Computed values

Task: estimate the r2SCAN+rVV10 result for NbCr7 (I4/mmm).
Answer: cell volume 193.4 Å³, number of atoms in the cell 16 and volume per atom 12.09 Å³

Q: What does MACE-MPA-0 (machine-learned potential) give for Hf2SnO6 (P-3m1)?
A: The cell volume is 98.77 Å³, the number of formula units Z is 1 and the volume per atom is 10.97 Å³.

Q: What does r2SCAN+rVV10 give for SnVSe$_2$Te$_2$ (P3m1, trigonal)?
A: The cell volume is 156.4 Å³ and the number of formula units Z is 1.

Q: What does SevenNet-l3i5+D3(BJ) (machine-learned potential) give for SrTiSi$_2$O$_7$ (Cmcm, orthorhombic)?
A: The cell volume is 552.9 Å³ and the number of atoms in the cell is 44.

Task: estimate the DFT-r2SCAN result for Mn$_7$Pd$_6$Ge$_5$ (P$\bar{6}$2m, hexagonal).
Answer: cell volume (18 atoms) 278.1 Å³

Task: estimate the SevenNet-l3i5+D3(BJ) (machine-learned potential) result for ZrSn$_3$S$_8$ (C2/m, monoclinic).
Answer: cell volume 533.6 Å³ and number of formula units Z 2

Task: estimate the DFT-HSE06 result for zinc-blende indium phosphide.
Answer: cell volume 205.8 Å³ and number of formula units Z 4

Task: estimate the DFT-r2SCAN result for CdTiN$_2$ (I4$_1$/amd, tetragonal).
Answer: cell volume (16 atoms) 184.8 Å³

Q: What does DFT-r2SCAN give for Zr4Au3 (I4/mmm)?
A: The cell volume (14 atoms) is 286.3 Å³ and the volume per atom is 20.45 Å³.

Q: What does DFT-r2SCAN give for CuGaCl$_4$ (I$\bar{4}$, tetragonal)?
A: The cell volume is 301.4 Å³ and the number of atoms in the cell is 12.

Task: estimate the HSE06+D3 result for SeOF2 (Pca21).
Answer: cell volume 263.4 Å³ and number of atoms in the cell 16

Task: estimate the DFT-r2SCAN result for Cu$_3$PSe$_3$S (Cm, monoclinic).
Answer: cell volume (Z = 2) 313.0 Å³

Task: estimate the SCAN result for lacunar spinel GaMo$_4$S$_8$ (F$\bar{4}$3m, cubic).
Answer: cell volume (Z = 4) 934.4 Å³

Q: What does r2SCAN+rVV10 give for La$_2$ReO$_5$ (I4/m, tetragonal)?
A: The cell volume (Z = 4) is 477.8 Å³.

Task: estimate the DFT-r2SCAN result for LaAuZn$_2$Si (Imm2, orthorhombic).
Answer: cell volume (Z = 2) 193.4 Å³ and volume per atom 19.34 Å³

Task: estimate the r2SCAN+rVV10 result for KBa$_2$InS$_4$ (Ama2, orthorhombic).
Answer: cell volume 865.3 Å³ and number of formula units Z 4